Calculated properties

Formula	Space group	Theory	Result
TlSbP2Se6	P21	r²SCAN+rVV10	P 3p electron count per atom (filled states) 3.0; Se 4p electron count per atom (filled states) 4.4; band center ε_4p − E_VBM of occupied Se states -2.38 eV
Y3Mg2Pt3	P63/mcm	r²SCAN	Y 4d electron count per atom (filled states) 2.1; normalized first moment of the occupied Y 4d projected density of states about EF -2.54 eV; Pt 5d electron count per atom (filled states) 9.1; normalized first moment of the occupied Pt 5d projected density of states about EF -3.49 eV
VAgSrO4	P21/m	r²SCAN	Ag 4d electron count per atom (filled states) 9.9; band center ε_4d − E_VBM of occupied Ag states -1.53 eV; V 3d electron count per atom (filled states) 3.0; band center ε_3d − E_VBM of occupied V states -3.71 eV; O 2p electron count per atom (filled states) 4.9; band center ε_2p − E_VBM of occupied O states -2.65 eV
Mg2Ag2Ga	C2/m	r²SCAN	Ag 4d electron count per atom (filled states) 9.8; normalized first moment of the occupied Ag 4d projected density of states about EF -5.42 eV; Ga 4s electron count per atom (filled states) 1.5; normalized first moment of the occupied Ga 4s projected density of states about EF -6.37 eV; Ga 4p electron count per atom (filled states) 3.0; normalized first moment of the occupied Ga 4p projected density of states about EF -3.05 eV
CuCo3Y3	Cmcm	r²SCAN	Y 4d electron count per atom (filled states) 2.2; normalized first moment of the occupied Y 4d projected density of states about EF -2.04 eV; Co 3d electron count per atom (filled states) 7.9; normalized first moment of the occupied Co 3d projected density of states about EF -2.11 eV; Cu 3d electron count per atom (filled states) 9.7; normalized first moment of the occupied Cu 3d projected density of states about EF -3.21 eV
RhAlLi4O6	C2	r²SCAN	Al 3p electron count per atom (filled states) 0.6; normalized first moment of the occupied Al 3p projected density of states about EF -4.73 eV; Rh 4d electron count per atom (filled states) 6.7; normalized first moment of the occupied Rh 4d projected density of states about EF -4.34 eV; O 2p electron count per atom (filled states) 5.1; normalized first moment of the occupied O 2p projected density of states about EF -3.24 eV
LaPt4In6	I-42m	r²SCAN	La 5d electron count per atom (filled states) 2.0; normalized first moment of the occupied La 5d projected density of states about EF -2.76 eV; La 4f electron count per atom (filled states) 0.2; normalized first moment of the occupied La 4f projected density of states about EF -1.83 eV; Pt 5d electron count per atom (filled states) 9.0; normalized first moment of the occupied Pt 5d projected density of states about EF -3.55 eV
InPd2Ba	P63/mmc	r²SCAN	In 5p electron count per atom (filled states) 2.3; normalized first moment of the occupied In 5p projected density of states about EF -2.45 eV